MgCdB4C4 (P2/m); PET-OMat-S (machine-learned potential); cell volume V (10 atoms): 102.8 Å³; volume per atom: 10.28 Å³
trigonal strontium metaniobate (P-31m, trigonal); PET-OMat-S+D3(BJ) (machine-learned potential); unit cell volume: 131.4 Å³; number of atoms in the cell: 9